Simulation summary

At the r2SCAN meta-GGA level, Sc$_3$MgAg$_2$ (space group P4/mmm, No. 123) shows a real part ε$_1$ of the complex permittivity for 633 nm light of -3.7 and an imaginary dielectric function ε$_2$(633 nm) of 11.
At the r2SCAN meta-GGA level, HgIn (space group R$\bar{3}$m, No. 166) shows a real part ε$_1$ of the complex permittivity for 633 nm light of -17 and an imaginary dielectric function ε$_2$(633 nm) of 15.
According to r2SCAN meta-GGA, Hf$_2$Ag (space group I4/mmm, No. 139) has a real part ε$_1$ of the complex permittivity for 633 nm light of 0.37 and an imaginary dielectric function ε$_2$(633 nm) of 19.
According to r2SCAN meta-GGA, Na$_2$Mg$_2$F$_7$ (space group Fd$\bar{3}$m, No. 227) has a real part ε$_1$ of the complex permittivity for 633 nm light of 1.0 and an imaginary dielectric function ε$_2$(633 nm) of 0.15.
According to r2SCAN meta-GGA, SrRh$_2$Ga$_2$ (space group Fddd, No. 70) has a real part ε$_1$ of the complex permittivity for 633 nm light of -2.2 and an imaginary dielectric function ε$_2$(633 nm) of 17.
At the r2SCAN meta-GGA level, MnFe (space group P4/nmm) shows a real part ε$_1$ of the complex permittivity for 633 nm light of -2.7 and an imaginary dielectric function ε$_2$(633 nm) of 20.
According to r2SCAN meta-GGA, SnBF$_4$ (space group P2$_1$/c, No. 14) has a real part ε$_1$ of the complex permittivity for 633 nm light of 4.8 and an imaginary dielectric function ε$_2$(633 nm) of 9.3.
According to r2SCAN meta-GGA, Cr3RuRh2 (space group P4/mmm) has a real part ε$_1$ of the complex permittivity for 633 nm light of -16 and an imaginary dielectric function ε$_2$(633 nm) of 25.
At the r2SCAN meta-GGA level, ErNiAl2 (space group Cmcm) shows a real part ε$_1$ of the complex permittivity for 633 nm light of -1.9 and an imaginary dielectric function ε$_2$(633 nm) of 20.
According to r2SCAN meta-GGA, Ru2WAl (space group P4/mmm) has a real part ε$_1$ of the complex permittivity for 633 nm light of 6.6 and an imaginary dielectric function ε$_2$(633 nm) of 28.
According to r2SCAN meta-GGA, MgPd$_2$Au (space group Fm$\bar{3}$m, No. 225) has a real part ε$_1$ of the complex permittivity for 633 nm light of -8.0 and an imaginary dielectric function ε$_2$(633 nm) of 14.
According to r2SCAN meta-GGA, Ba$_4$Mg$_3$Ag (space group P4/mmm, No. 123) has a real part ε$_1$ of the complex permittivity for 633 nm light of 1.5 and an imaginary dielectric function ε$_2$(633 nm) of 11.
At the r2SCAN meta-GGA level, Ca$_2$Ag$_5$Zn$_5$ (space group Pmmm, No. 47) shows a real part ε$_1$ of the complex permittivity for 633 nm light of -15 and an imaginary dielectric function ε$_2$(633 nm) of 8.5.
At the r2SCAN meta-GGA level, ScRhZnGa (space group F$\bar{4}$3m, No. 216) shows a real part ε$_1$ of the complex permittivity for 633 nm light of 7.7 and an imaginary dielectric function ε$_2$(633 nm) of 18.
At the r2SCAN meta-GGA level, LiMgPb$_2$ (space group P4/mmm, No. 123) shows a real part ε$_1$ of the complex permittivity for 633 nm light of -21 and an imaginary dielectric function ε$_2$(633 nm) of 3.2.
At the r2SCAN meta-GGA level, U$_2$Ti (space group P6/mmm, No. 191) shows a real part ε$_1$ of the complex permittivity for 633 nm light of -4.2 and an imaginary dielectric function ε$_2$(633 nm) of 44.
At the r2SCAN meta-GGA level, ZrTiNi2 (space group P21/m) shows a real part ε$_1$ of the complex permittivity for 633 nm light of 1.8 and an imaginary dielectric function ε$_2$(633 nm) of 23.
According to r2SCAN+rVV10, BaRhSb (space group P21/c) has a real part ε$_1$ of the complex permittivity for 633 nm light of 2.8 and an imaginary dielectric function ε$_2$(633 nm) of 14.
At the r2SCAN meta-GGA level, KCo$_2$As$_2$ (space group I4/mmm, No. 139) shows a real part ε$_1$ of the complex permittivity for 633 nm light of -2.6 and an imaginary dielectric function ε$_2$(633 nm) of 16.
According to r2SCAN+rVV10, Sn$_3$Sb$_2$As (space group I4/mmm, No. 139) has a real part ε$_1$ of the complex permittivity for 633 nm light of -34 and an imaginary dielectric function ε$_2$(633 nm) of 31.
At the r2SCAN meta-GGA level, LaIr$_2$GeAs (space group P4/nmm, No. 129) shows a real part ε$_1$ of the complex permittivity for 633 nm light of 3.9 and an imaginary dielectric function ε$_2$(633 nm) of 15.
At the r2SCAN+rVV10 level, Bi3Se4 (space group Cmmm) shows a real part ε$_1$ of the complex permittivity for 633 nm light of 17 and an imaginary dielectric function ε$_2$(633 nm) of 26.
According to r2SCAN meta-GGA, MgZr$_2$Al$_3$ (space group R$\bar{3}$m, No. 166) has a real part ε$_1$ of the complex permittivity for 633 nm light of 2.2 and an imaginary dielectric function ε$_2$(633 nm) of 26.
According to r2SCAN meta-GGA, BaCaLa2Ni (space group P4/mmm) has a real part ε$_1$ of the complex permittivity for 633 nm light of -6.0 and an imaginary dielectric function ε$_2$(633 nm) of 17.
According to r2SCAN meta-GGA, Sr2LaRh9 (space group R-3m) has a real part ε$_1$ of the complex permittivity for 633 nm light of -11 and an imaginary dielectric function ε$_2$(633 nm) of 28.
At the r2SCAN meta-GGA level, Ca3Zn (space group Pnma) shows a real part ε$_1$ of the complex permittivity for 633 nm light of -9.0 and an imaginary dielectric function ε$_2$(633 nm) of 5.4.
According to r2SCAN meta-GGA, Sc$_6$Cu$_2$Zn (space group Immm, No. 71) has a real part ε$_1$ of the complex permittivity for 633 nm light of -5.3 and an imaginary dielectric function ε$_2$(633 nm) of 15.
At the r2SCAN meta-GGA level, Sc2Rh4GaAl (space group P4/mmm) shows a real part ε$_1$ of the complex permittivity for 633 nm light of -4.0 and an imaginary dielectric function ε$_2$(633 nm) of 19.
According to r2SCAN meta-GGA, BaZrPt (space group P4/nmm, No. 129) has a real part ε$_1$ of the complex permittivity for 633 nm light of -0.19 and an imaginary dielectric function ε$_2$(633 nm) of 12.
According to r2SCAN meta-GGA, Ba$_7$Pd$_2$In$_2$ (space group Cmmm, No. 65) has a real part ε$_1$ of the complex permittivity for 633 nm light of -1.1 and an imaginary dielectric function ε$_2$(633 nm) of 10.
At the r2SCAN meta-GGA level, La2YPt4Ga3 (space group P-4m2) shows a real part ε$_1$ of the complex permittivity for 633 nm light of -1.7 and an imaginary dielectric function ε$_2$(633 nm) of 14.
According to r2SCAN meta-GGA, Mg$_3$PdIn$_2$ (space group Cmmm, No. 65) has a real part ε$_1$ of the complex permittivity for 633 nm light of -24 and an imaginary dielectric function ε$_2$(633 nm) of 16.